Computed values

xenon difluoride (XeF$_{2}$) in I4/mmm
functional: BSE on r2SCAN
fluorine K-edge XANES linear dichroic signal: 7.89 Mb
BSE core-exciton binding energy of the first F K-edge peak: 4.6 eV